- CaHfRh2 (Fm-3m): r2SCAN meta-GGA volume of the conventional unit cell 285.6 Å³, number of formula units Z 4
- cubic WNi$_3$ (Pm-3m): rev-vdW-DF2 volume of the conventional unit cell 47.50 Å³, number of atoms in the cell 4, volume per atom 11.87 Å³
- orthorhombic BaCaPtAs$_2$ (Cmc2$_1$): r2SCAN meta-GGA volume of the conventional unit cell (Z = 4) 513.0 Å³
- rhombohedral Cd$_2$SbBr (R-3m): r2SCAN meta-GGA volume of the conventional unit cell (hexagonal axes) 338.8 Å³, number of atoms in the cell 12, volume per atom 28.24 Å³
- hexagonal TaNiSi (P-62m): r2SCAN meta-GGA volume of the conventional unit cell (Z = 3) 120.0 Å³
- HfGe2 (Fddd): HSE06 hybrid DFT volume of the conventional unit cell 422.6 Å³, number of formula units Z 8
- Sr5CaSi2O10 (P21): HSE06 hybrid DFT volume of the conventional unit cell 515.2 Å³, number of formula units Z 2
- tetragonal Ti$_6$In$_2$N (P4/mmm): r2SCAN meta-GGA volume of the conventional unit cell 145.3 Å³, number of formula units Z 1
- monoclinic Sn$_2$Y$_2$Cu$_2$As$_3$P (Cm): r2SCAN meta-GGA volume of the conventional unit cell 454.2 Å³, number of formula units Z 2
- monoclinic BaZnIn (C2/m): PET-OMAD-S (machine-learned potential) volume of the conventional unit cell 333.2 Å³, number of atoms in the cell 12
- tetragonal LaCoAl$_6$ (P4/mmm): HSE06 hybrid DFT volume of the conventional unit cell 147.5 Å³, number of atoms in the cell 8
- CaFI (P4/nmm): GGA-PBEsol volume of the conventional unit cell (6 atoms) 142.7 Å³, volume per atom 23.78 Å³
- Ba2LaRuO6 (R-3): r2SCAN meta-GGA (remark: not the ground state) volume of the conventional unit cell (hexagonal axes, 30 atoms) 470.6 Å³
- hexagonal SrIrGa (P-6m2): r2SCAN meta-GGA volume of the conventional unit cell (3 atoms) 71.04 Å³
- hexagonal V$_5$N$_6$ (P6$_3$/mcm): r2SCAN-L volume of the conventional unit cell 197.1 Å³, number of formula units Z 2
- monoclinic Ac$_4$IrCSeI (Pm): r2SCAN meta-GGA volume of the conventional unit cell (16 atoms) 525.3 Å³
- palmierite-type strontium orthovanadate: r2SCAN meta-GGA volume of the conventional unit cell (hexagonal axes) 548.3 Å³, number of atoms in the cell 39, volume per atom 14.06 Å³
- tetragonal In$_4$N$_2$PAs (I-4): PET-OMat-S (machine-learned potential) volume of the conventional unit cell 339.0 Å³, number of formula units Z 2, volume per atom 21.19 Å³
- triclinic Ag$_{15}$Al$_7$Cm[BO$_3$(OH)](BO$_4$)$_7$ (P1): r2SCAN meta-GGA volume of the conventional unit cell (64 atoms) 698.9 Å³
- Mn3CoF8 (P-4): PBE+U volume of the conventional unit cell (Z = 1) 144.2 Å³
- hexagonal Cd$_2$SeS (P6$_3$mc): Stillinger-Weber (force field) volume of the conventional unit cell 209.8 Å³, number of formula units Z 2
- orthorhombic HgF$_2$ (mercury difluoride) (Pnma): r2SCAN+SOC volume of the conventional unit cell 155.3 Å³, number of formula units Z 4, volume per atom 12.94 Å³
- alpha-stannous selenide (Pnma): r2SCAN+rVV10 volume of the conventional unit cell 215.4 Å³, number of formula units Z 4
- Cd3Zn3Te2S2Se2 (Cm): r2SCANh volume of the conventional unit cell (Z = 2) 631.8 Å³